Computed values

## Dy2ZnS4 (Pnma)
r²SCAN results
B/G: 2.39
vl: 4.67 km s⁻¹
shear-wave speed cs: 2.42 km s⁻¹
average sound velocity: 2.71 km s⁻¹
characteristic Debye temperature Θ: 280 K
lower limit of lattice thermal conductivity: 0.64 W m-1 K-1

## (11-1) monoclinic Mg8Rh2Pd surface (No. 12), outermost layer Mg, subsurface Mg and Mg
r²SCAN results
surface energy γ: 0.94 J/m^2

## ScTa4Ru5 (P4/mmm)
r²SCAN results
minimum Ta–Ru interatomic distance: 2.69 Å
minimum Sc–Ru interatomic distance: 2.80 Å

## Na0.5Ag0.5TaO3/Ca0.5Pb0.5SnO3 on NdScO3(001)
a dielectric-dependent hybrid + spin-orbit coupling results
remark: this method failed a lab check: barrier for electrons
conduction band step from Na0.5Ag0.5TaO3 to Ca0.5Pb0.5SnO3: 0.120 eV